| Crystal | Space group | System | Method | Remark | Result |
|---|---|---|---|---|---|
| zinc blende GaSb | #216 | Ga–Si complex (GaSb–SiSb) | r²SCAN | - | lowest energy found relative to the nearest pair (charge -3, 6.13 Å apart) -0.13 eV |
| CuAu-I ordered InGaAs2 | P-4m2 | C on As's site next to Si on In's site, an ordered alloy | r²SCAN | C_As–Si_In(0) can rearrange into a lower defect | lowest energy found relative to the nearest pair (charge 0, 4.8 Å apart) 0.06 eV; lowest energy found relative to the nearest pair (charge 0, 4.91 Å apart) 0.06 eV |
| zinc blende InP | - | Cd–Sn complex (CdIn–SnIn) | r²SCAN | - | lowest energy found relative to the nearest pair (charge 0, 5.91 Å apart) 0.10 eV |
| rhombohedral perovskite LaAlO₃ | - | F–Mg complex (FO–MgAl) | r²SCAN | a level of F_O–Mg_Al may be missing | lowest energy found relative to the nearest pair (charge 0, 4.14 Å apart) 0.27 eV; lowest energy found relative to the nearest pair (charge 0, 4.34 Å apart) 0.26 eV; lowest energy found relative to the nearest pair (charge 0, 4.35 Å apart) 0.26 eV |
| C | Fd-3m | B on C's site next to O on C's site | r²SCAN | - | lowest energy found relative to the nearest pair (charge +1, 2.52 Å apart) 1.75 eV; lowest energy found relative to the nearest pair (charge +1, 2.95 Å apart) 1.98 eV; lowest energy found relative to the nearest pair (charge +1, 3.56 Å apart) 2.30 eV |
| monoclinic HfO₂ | - | Ba–Sn complex (BaHf–SnHf) | r²SCAN | - | lowest energy found relative to the nearest pair (charge -2, 4.54 Å apart) 0.33 eV |
| zinc blende Si₀.₅Ge₀.₅ | - | C–P complex (CSi–PSi), atomically ordered alloy | r²SCAN | C_Si–P_Si(+1) can rearrange into a lower defect | lowest energy found relative to the nearest pair (charge +1, 5.55 Å apart) -0.01 eV |
| monoclinic ZrO₂ | - | Sr–vacancy complex (SrZr–VO) | r²SCAN | - | lowest energy found relative to the nearest pair (charge 0, 3.61 Å apart) 0.89 eV; lowest energy found relative to the nearest pair (charge 0, 3.75 Å apart) 1.23 eV; lowest energy found relative to the nearest pair (charge 0, 3.96 Å apart) 1.02 eV; lowest energy found relative to the nearest pair (charge 0, 4.31 Å apart) 1.18 eV; lowest energy found relative to the nearest pair (charge 0, 4.57 Å apart) 1.13 eV; lowest energy found relative to the nearest pair (charge 0, 4.81 Å apart) 1.02 eV |